Computed values

At the r2SCAN level, Sr<sub>3</sub>Ag<sub>2</sub>In<sub>4</sub> (C2/m) shows a wavelength at the reflectance minimum of 410 nm and a reflectivity at the dip of 44 %.